First-principles data

crystal, symmetry, method, result
Ag4 Ni1 Ti4, I4/mmm, r²SCAN, cell volume (18 atoms) 293.4 Å³
B33 ZrPt, -, optB86b-vdW, unit cell volume (8 atoms) 152.1 Å³
KI2, C2/m, r²SCAN, unit-cell volume (12 atoms) 586.6 Å³
rocksalt beryllium telluride, -, PBE+D3(BJ), volume of the unit cell 146.8 Å³; number of formula units Z 4